Simulation summary

| Compound | Method | Remark | Vibrational entropy (300 K) [k_B per atom] | Zero-point energy [meV atom⁻¹] |
|---|---|---|---|---|
| glassy Ga$_{20}$As$_{22}$Se$_{36}$S$_{22}$ | r²SCAN+rVV10 | a learned potential made the glass | 4.41 | 31.7 |